crystal, space group, functional, result
CuBO2, "I-4m2, No. 119", r²SCAN, cell volume V (8 atoms) 67.84 Å³
TiSe2, "P21/c, No. 14", HSE, unit cell volume (12 atoms) 248.5 Å³
AlTaWO7, "Pnna, No. 52", r2SCAN+rVV10, unit cell volume (Z = 4) 421.6 Å³
Al, Fm-3m, GGA-PBE, cell volume (4 atoms) 65.74 Å³; volume per atom 16.43 Å³
Ag12In3Au, "Fmm2, No. 42", r²SCAN, cell volume 1156 Å³; number of formula units Z 4
CdAs2O6, P-31m, r2SCAN+rVV10, cell volume 98.64 Å³; number of formula units Z 1; volume per atom 10.96 Å³
Fr2KTmCl6, Fm-3m, r2SCAN+rVV10, volume of the conventional unit cell (Z = 4) 1342 Å³
Rb3GaBi2, "Ibam, No. 72", r2SCAN+rVV10, cell volume V 1031 Å³; number of formula units Z 4
ScBN2, "Amm2, No. 38", rev-vdW-DF2, unit cell volume (Z = 6) 244.6 Å³; volume per atom 10.19 Å³
Fe7Ti3O15, "Cc, No. 9", r2SCAN+U, cell volume V 1040 Å³; number of formula units Z 4
La3AlC, "Pm-3m, No. 221", PET-OMat-S (machine-learned potential), conventional cell volume 140.5 Å³; number of atoms in the cell 5
Li4MgZn12Al12, "I-43m, No. 217", r²SCAN, unit cell volume 887.4 Å³; number of atoms in the cell 58